Simulation summary

We ran r²SCAN on Ba6IrAu2 (No. 58) and found that its formation energy relative to the convex hull is 0.0 meV/atom, its atomisation energy per atom is 3.40 eV per atom, its total density of states (TDOS) at EF is 0.54 per eV per atom, its Sommerfeld constant without mass enhancement is 11.52 mJ/(mol K²), its crystal density is 5.55 g/cc and its formation energy per atom including spin-orbit coupling is -0.467 eV per atom. We ran r²SCAN on Cs2Zn2F7 (No. 65) and found that its formation energy relative to the convex hull is 58 meV/atom, its atomisation energy per atom is 3.47 eV per atom, its total density of states (TDOS) at EF is 0.11 per eV per atom, its Sommerfeld constant without mass enhancement is 2.8 mJ/(mol K²) and its crystal density is 4.50 g/cc. We ran r²SCAN on ordered BaSn0.5Ge0.5 (No. 38) and found that its formation energy relative to the convex hull is 17 meV/atom, its atomisation energy per atom is 3.57 eV per atom, its total density of states (TDOS) at EF is 0.25 per eV per atom, its Sommerfeld constant without mass enhancement is 1.18 mJ/(mol K²), its crystal density is 5.29 g/cc and its formation energy per atom including spin-orbit coupling is -0.767 eV per atom. When AgZn6Al5 (C2/m) is calculated with r²SCAN, the formation energy relative to the convex hull is 47 meV/atom, the atomisation energy per atom is 2.44 eV per atom, the total density of states (TDOS) at EF is 0.27 per eV per atom, the Sommerfeld constant without mass enhancement is 7.7 mJ/(mol K²) and the crystal density is 5.72 g/cc. When Hf2CuSb3 (No. 115) is calculated with r²SCAN, the formation energy relative to the convex hull is 53 meV/atom, the atomisation energy per atom is 4.44 eV per atom, the total density of states (TDOS) at EF is 0.49 per eV per atom, the Sommerfeld constant without mass enhancement is 6.96 mJ/(mol K²), the crystal density is 10.02 g/cc and the formation energy per atom including spin-orbit coupling is -0.399 eV per atom. When TiV4Mo5 (No. 123) is calculated with r²SCAN, the formation energy relative to the convex hull is 28 meV/atom, the atomisation energy per atom is 5.25 eV per atom, the total density of states (TDOS) at EF is 0.91 per eV per atom, the Sommerfeld constant without mass enhancement is 21.3 mJ/(mol K²) and the crystal density is 8.35 g/cc. We ran r²SCAN on Ag4In5 (No. 12) and found that its formation energy relative to the convex hull is 74 meV/atom, its atomisation energy per atom is 2.60 eV per atom, its total density of states (TDOS) at EF is 0.34 per eV per atom, its Sommerfeld constant without mass enhancement is 7.20 mJ/(mol K²) and its crystal density is 8.40 g/cc. When CaPd6Ag6 (No. 71) is calculated with r²SCAN, the formation energy relative to the convex hull is 37 meV/atom, the atomisation energy per atom is 3.57 eV per atom, the total density of states (TDOS) at EF is 0.35 per eV per atom, the Sommerfeld constant without mass enhancement is 10.5 mJ/(mol K²) and the crystal density is 9.65 g/cc.